Calculated properties

Cs8AuI4Cl3 in No. 166 was studied in r2SCAN+rVV10, where its occupation n_3p per Cl atom equals 5.8 and its centre of gravity of the occupied Cl 3p states with respect to the top of the valence band equals -1.67 eV.

Within hybrid DFT (HSE06), Ca2ZnCdSi2 in No. 12 is found to have a DOS within ~0.4 eV of EF of 0.154 states/eV per atom and a max. Γ phonon freq. (computed cell) of 319.6 cm-1.

Sc3PTe2 in No. 15 was studied in DFT (r2SCAN), where its closest Sc–P contact distance equals 2.63 Å and its closest Sc–Te contact distance equals 2.87 Å.

Within r2SCAN+SOC, mobile holes (h⁺) in Y2GeO5 in No. 15 is found to have a max. power factor/τ (T = 300 K) of 10 ×10¹⁰ W/(m K² s) and a max. power factor/τ (T = 600 K) of 10 ×10¹⁰ W/(m K² s).

Within r2SCAN+U, SrCaNiWO6 in No. 7 is found to have a ΔE_hull of 12 meV atom⁻¹ and a calculated density of 6.49 g/cm3.

Within DFT (r2SCAN), the 99Ru Mössbauer resonance in Ti4RuCu in No. 123 is found to have an isomer shift (IS) at the Ru site relative to Ru metal of 0.08 mm/s, a signed quadrupole coupling constant (QCC) of Ru of 0.15 mm/s, a Ru-site Vzz of 2.00 ×10²¹ V/m² and a (Vxx − Vyy)/Vzz at the Ru site of 0.00.

Within r2SCAN+rVV10 with HSE06 band edges, P63/mmc Mg(0001) on Fm-3m Be2C(111) (remark: this method failed a lab check: a barrier's change between two metals on one substrate) is found to have a ΦBn of 1.13 eV and a ΦBp of 0.781 eV.

Within r2SCAN+U, CrVO3 in No. 1 is found to have a ΔE_hull of 7 meV atom⁻¹ and a calculated density of 5.05 g/cm3.

Ba2MoO3F4 in Cc was studied in DFT (r2SCAN), where its modulus of rigidity (G) equals 27.9 GPa, its modulus of elasticity in tension equals 73.1 GPa, its Poisson's ratio equals 0.31, its calculated density equals 5.25 g/cm3, its bulk modulus (K) equals 63.2 GPa and its AU equals 0.28.

The (10-1) face of beta-Gd2B4O9 (BO-terminated, with O beneath, from the bulk band edges) was studied in hybrid DFT (HSE06), where its CBM depth below vacuum equals 1.09 eV.

Within DFT (r2SCAN), Sc3NiPd2Sn3 in No. 189 is found to have an intraband plasma frequency of 3.08 eV, a Fermi velocity vF (rms) of 5.21 ×10⁵ m/s, a product of resistivity and mean free path of 27.7 ×10⁻¹⁶ Ω m², a minimum plasma frequency of 1.35 eV, a maximum plasma energy ħω_p of 4.98 eV and a ρλ product along the best axis of 11.1 ×10⁻¹⁶ Ω m².

Within hybrid DFT (HSE06), the (11-20) face of BaSn3O4 in No. 190 (terminated by a half-occupied layer of Sn, with a half-occupied layer of O, a half-occupied layer of Sn and BaO beneath, from the bulk band edges) is found to have a surface ionization energy of 4.43 eV.

ordered Ta0.5Nb0.5B in No. 38 was studied in DFT (r2SCAN), where its Fermi-level DOS projected onto Ta 5d orbitals (per eV per Ta atom) equals 0.35, its Fermi-level DOS projected onto Nb 4d orbitals (per eV per Nb atom) equals 0.41 and its Fermi-level DOS projected onto B 2p orbitals (per eV per B atom) equals 0.043.

Mg2Cu5Zn5 in No. 47 was studied in DFT (r2SCAN), where its reflectance dip wavelength equals 410 nm and its dip reflectance equals 52 %.

CaBi3Ru4O14 in C2 was studied in DFT (r2SCAN), where its DOS(EF) (with SOC) equals 0.20 per eV per atom.

Within hybrid DFT (HSE06), CsKRbAu3As2 in R3m (1 + 1 superlattice) is found to have a formation energy of -0.55 eV atom⁻¹.